{"formula": "Ni7Mn", "sg": "Fm-3m, no. 225", "xc": "vdW-DF-cx+SOC", "magnetic moment per formula unit [μB]": 7.75}
{"formula": "Co2Fe3", "sg": "I4/mmm, no. 139", "xc": "r²SCAN", "net magnetic moment [μB per formula unit]": 12.33}
{"formula": "Ti2La2SrO7", "sg": "I4/mmm, no. 139", "xc": "GGA-PBE", "magnetic moment [μB per formula unit]": 0.00}
{"formula": "MgZnGeSe4", "sg": "I-4", "xc": "r²SCAN+rVV10", "magnetic moment [μB/formula unit]": 0.00}
{"formula": "Li3Co3(PO4)4", "sg": "P1", "xc": "r²SCAN+U", "magnetic moment [μB/formula unit]": 2.00}
{"formula": "Ta3N4", "sg": "I-43d, no. 220", "xc": "r²SCAN", "total magnetic moment per formula unit [μ_B]": 0.00}
{"formula": "Na3Bi3US8", "sg": "R-3m", "xc": "r²SCAN+rVV10", "total magnetic moment [μB/formula unit]": 0.00}
{"formula": "Al3FeHf2", "sg": "R-3m, no. 166", "xc": "r²SCAN", "total magnetic moment per formula unit [μ_B]": 1.84}
{"formula": "Ni5Mn3", "sg": "Cmmm, no. 65", "xc": "r²SCAN", "net moment [μB/formula unit]": 14.31}
{"formula": "Zr2Be3O7", "sg": "P-421m, no. 113", "xc": "r²SCAN", "total magnetic moment per formula unit [μ_B]": 0.00}
{"formula": "UNa2Br6", "sg": "Fm-3m, no. 225", "xc": "TM", "remark": "another spin order may be lower", "total spin moment [μB per formula unit]": 2.00}
{"formula": "SrLi4Cs2Ge24P24", "sg": "P4/m, no. 83", "xc": "r²SCAN+rVV10", "net magnetic moment [μB per formula unit]": 0.00}
{"formula": "TlLiTe", "sg": "P4/nmm, no. 129", "xc": "r²SCAN+rVV10", "magnetic moment [μB/formula unit]": 0.00}
{"formula": "AsTeSe", "sg": "C2/m", "xc": "r²SCAN", "total spin moment [μB/formula unit]": 0.00}
{"formula": "Tl3Ni4InO14", "sg": "R-3m", "xc": "r²SCAN+U", "total magnetic moment [μB per formula unit]": 0.00}
{"formula": "Be12Cu5Y2", "sg": "R3m, no. 160", "xc": "GGA-PBE", "net moment per formula unit [μB]": 0.00}